DFT results

TaN(10-11) (P-62m) on a CsPbF₃(100) substrate by r2SCAN+rVV10 with HSE06 band edges (remark: this method failed a lab check: a barrier's change between two metals on one substrate) → EF − Ev at the interface 1.48 eV
AlSb, negative charge carriers (e⁻) by r2SCAN+SOC → Seebeck coefficient α for a doping density of 1e+18/cm³ at room temperature -524 uV/K, Seebeck coefficient α for a doping density of 1e+19/cm³ at room temperature -327 uV/K, Seebeck coefficient α for a doping density of 1e+20/cm³ at room temperature -143 uV/K, Seebeck coefficient α for a doping density of 1e+21/cm³ at room temperature -55 uV/K